Cu₂SiO₄ (space group No. 129)
functional: r2SCAN+U
unit cell volume: 164.9 Å³
number of formula units Z: 2
volume per atom: 11.78 Å³

YSc intermetallic (space group No. 187)
functional: PET-MAD-S 1.6 (machine-learned potential)
unit cell volume: 58.62 Å³
number of formula units Z: 1

HfNbAlC (hafnium niobium aluminum carbide) (space group No. 186)
functional: SevenNet-l3i5 (machine-learned potential)
unit cell volume (8 atoms): 125.4 Å³
volume per atom: 15.68 Å³

WMoO6 (space group P21)
functional: GGA-PBEsol
unit cell volume: 220.2 Å³
number of formula units Z: 2
volume per atom: 13.76 Å³

ScBiO2Te (space group I4mm)
functional: GGA-PBE
unit cell volume (Z = 2): 188.1 Å³

SnSi₇ (tin silicide) (space group No. 6)
functional: r²SCAN
unit cell volume: 173.5 Å³
number of formula units Z: 1
volume per atom: 21.68 Å³

Sr2Ag2PtO2Se2 (space group I4/mmm)
functional: HSE
unit cell volume (Z = 2): 344.9 Å³
volume per atom: 19.16 Å³

AgAl₃S₅ (silver aluminum sulfide) (space group No. 1)
functional: r2SCAN+rVV10
unit cell volume: 381.1 Å³
number of atoms in the cell: 18

K₂Ca₂AsP (space group No. 99)
functional: GGA-PBEsol
unit cell volume (6 atoms): 188.0 Å³

ZnAl₂SnN₄ (zinc aluminum tin nitride) (space group No. 82)
functional: r2SCANh
unit cell volume: 187.7 Å³
number of formula units Z: 2
volume per atom: 11.73 Å³

Ba₃Pd₂PtMn₃Ga₃ (space group No. 8)
functional: r²SCAN
unit cell volume: 598.6 Å³
number of atoms in the cell: 24

AgPO₃ (space group No. 14)
functional: r²SCAN
unit cell volume: 529.2 Å³
number of formula units Z: 8
volume per atom: 13.23 Å³

In3AlSb2P2 (space group Amm2)
functional: PET-OMat-S+D3(BJ) (machine-learned potential)
unit cell volume: 456.4 Å³
number of formula units Z: 2
volume per atom: 28.52 Å³

Sn₂Te₃ (tin telluride) (space group No. 166)
functional: vdW-DF3-opt2
unit cell volume (hexagonal axes, 15 atoms): 471.4 Å³

Pt2RhGe (space group Cmcm)
functional: r²SCAN
unit cell volume (16 atoms): 252.6 Å³

Pb6Se5 (space group C2/m)
functional: r2SCAN+rVV10
unit cell volume: 657.1 Å³
number of formula units Z: 2